{"formula": "NaNd2IrO6", "sg": "P21/c", "case": "(001) surface, ending in 0.5 O (out of 2 O) over NdO, NdO, 2 O, NaIr, 2 O, NdO, NdO, 2 O and NaIr and, on the other side, ending in 1.5 O (out of 2 O) over NaIr", "xc": "DFT (r2SCAN)", "mean surface energy [J/m²]": 1.49, "mean tensile surface stress averaged over directions [N/m]": 0.3}
{"formula": "Nb2Mn3Ni", "sg": "P63/mmc", "case": "(0001) surface, ending in Ni over Nb and, on the other side, ending in Nb over 3 Mn", "xc": "DFT (r2SCAN)", "mean surface energy [J/m²]": 2.76, "mean tensile surface stress averaged over directions [N/m]": -0.7}
{"formula": "AgCd2InSe4", "sg": "I-42m", "case": "(110) surface, ending in Cd2Se2 over AgInSe2 and, on the other side, ending in AgInSe2 over Cd2Se2", "xc": "r2SCAN+rVV10", "mean surface energy [J/m²]": 0.47, "mean tensile surface stress averaged over directions [N/m]": 0.4}
{"formula": "Ni2FeO4(100)", "sg": "#227", "case": "top layer Ni2O4, then Fe and, on the other side, top layer Fe, then Ni2O4", "xc": "DFT (r2SCAN)", "mean surface energy [J/m²]": 1.32, "mean tensile surface stress averaged over directions [N/m]": 1.2}